Computed values

compound; symmetry; method; average distance from Se to its 6 nearest neighbors [Å]
Pb3SnSe4; C2/m, monoclinic; r2SCAN meta-GGA; 3.070